compound; space group; case; functional; a-axis lattice thermal conductivity [W m-1 K-1]; b-axis lattice thermal conductivity [W m-1 K-1]; c-axis lattice thermal conductivity [W m-1 K-1]
CuMg30AlO32; P4/mmm; at 300 K; DFT (r2SCAN); 22; 22; 20